DFT results

[MACE-MPA-0 (machine-learned potential)] TiIr3SiGe (space group P-6m2): formation enthalpy = -0.18 eV atom⁻¹
[mBEEF] MgLa2CoCu (space group P4/mmm): formation enthalpy = -0.03 eV atom⁻¹
[BLYP] tetragonal spinel LiZnNbO4: formation enthalpy = -2.39 eV atom⁻¹
[optB88-vdW] LaScO3 (space group Imma) (remark: doubtful: it includes the strain energy of another functional's geometry): formation enthalpy = -3.88 eV atom⁻¹
[r²SCAN] Y3Zn (space group Cmcm): formation enthalpy = -0.17 eV atom⁻¹
[r²SCAN] CaTaIr (space group P4/nmm): formation enthalpy = -0.50 eV atom⁻¹
[r²SCAN] Zr4FeGa (space group P4/mcc): formation enthalpy = -0.26 eV atom⁻¹
[r²SCAN] Zr3VCN (space group Imm2): formation enthalpy = -0.91 eV atom⁻¹
[r²SCAN] BaPd2O3 (space group I4_1/amd): formation enthalpy = -1.40 eV atom⁻¹
[rev-vdW-DF2] CaBi (space group P6_3/mmc): formation enthalpy = -0.82 eV atom⁻¹
[r²SCAN+U] Li4Cr3Ti5O16 (space group Cm): formation enthalpy = -2.85 eV atom⁻¹
[r²SCAN] Ca3Sn2 (space group P4/mbm): formation enthalpy = -0.70 eV atom⁻¹
[HSEsol] alpha-CaAlF5 (space group C2/c): formation enthalpy = -3.93 eV atom⁻¹
[r²SCAN] Sc2Zr5In (space group Amm2): formation enthalpy = -0.09 eV atom⁻¹
[rev-vdW-DF2] InGaBAlP4 (space group Pm) (remark: doubtful: it includes the strain energy of another functional's geometry): formation enthalpy = -0.20 eV atom⁻¹
[r²SCAN+rVV10] RhSe4 (space group P2_1/c): formation enthalpy = -0.27 eV atom⁻¹
[r²SCAN] Ag2Au3Ge (space group P2_1/m): formation enthalpy = 0.02 eV atom⁻¹
[r²SCAN+rVV10] ScAl4Bi4 (space group Pm): formation enthalpy = -0.15 eV atom⁻¹
[r²SCAN] BaLaV4As4 (space group P4/mmm): formation enthalpy = -0.93 eV atom⁻¹
[r²SCAN+rVV10] AuSnGeTe3 (space group P2_1/m): formation enthalpy = -0.09 eV atom⁻¹
[PBEsol] In2Ga2AlAs5 (space group Imm2): formation enthalpy = -0.28 eV atom⁻¹
[r²SCAN] Mg4AgAu3 (space group R-3m): formation enthalpy = -0.52 eV atom⁻¹
[r²SCAN+rVV10] Ba6Ge2ON (space group Fm-3m): formation enthalpy = -1.08 eV atom⁻¹
[r²SCAN+rVV10] La4SnSe2S (space group Imma): formation enthalpy = -1.97 eV atom⁻¹
[revPBE] OsAl2 (space group I4/mmm): formation enthalpy = -0.54 eV atom⁻¹
[LDA] RbReO3Cl (space group P2_1/m) (remark: doubtful: it includes the strain energy of another functional's geometry): formation enthalpy = -1.66 eV atom⁻¹
[r²SCAN+rVV10] W2Re2S7Te (space group Pm) (remark: doubtful: it includes the strain energy of another functional's geometry): formation enthalpy = -0.57 eV atom⁻¹
[HSE06] Sr2Ag2HfSe5 (space group C2/m): formation enthalpy = -1.39 eV atom⁻¹
[r²SCAN] CaPt2Al3 (space group C2/m): formation enthalpy = -0.97 eV atom⁻¹
[r²SCAN] Au2ZnSnTe4 (space group I-42m): formation enthalpy = -0.19 eV atom⁻¹
[r²SCAN] Zr3Pd2CuAl3 (space group P-62m): formation enthalpy = -0.67 eV atom⁻¹
[PBEsol] RbBa2TlI6 (space group R3): formation enthalpy = -1.65 eV atom⁻¹